* CH3|Ge1Si2|H with 24×10¹² electrons per cm²: our DFT code (LDA, rigid bands) Stark contribution to the band-gap shift 78 meV, gate voltage 3.12 V, capacitance equivalent thickness 1.64 nm
* H/Ge2/F stack at −2.5% strain and 6E12 holes/cm²: our DFT code (LDA, rigid bands) Stark contribution to the band-gap shift -36 meV
* H|Si5|H at +1.5% strain with 12×10¹² electrons per cm²: VASP (PBE, rigid bands) Stark contribution to the band-gap shift -53 meV, gate voltage 1.68 V, capacitance equivalent thickness 1.84 nm
* Br/Si3/CH3 at an electron density of 1.2×10¹³ cm⁻²: our DFT code (LDA, rigid bands) Stark contribution to the band-gap shift 25 meV, gate voltage 0.613 V, capacitance equivalent thickness 1.48 nm
* H|Ge1Si1|H at +0.5% strain with 9×10¹² holes per cm²: VASP (PBE, rigid bands) Stark contribution to the band-gap shift 29 meV, gate voltage -0.655 V, capacitance equivalent thickness 1.72 nm